Calculated properties

Ta6Nb intermetallic [R-3] / DFT-r2SCAN / field gradient Vzz (Ta) 2.46 ×10²¹ V/m² / field gradient's asymmetry (Ta) 0.43 / quadrupole coupling size (Ta) 188 MHz / highest NQR line (Ta) 39.6 MHz / field gradient Vzz (Nb) 1.51 ×10²¹ V/m² / field gradient's asymmetry (Nb) 0.00
F7RuXe [P21/c] / r²SCAN+rVV10 / energy above hull 0.0 meV/atom / cohesive energy 2.97 eV/atom / density 4.12 g/cm³ / formation energy with spin-orbit coupling -1.548 eV/atom; vs experimental value: density 3.78 g/cm³ (298 K)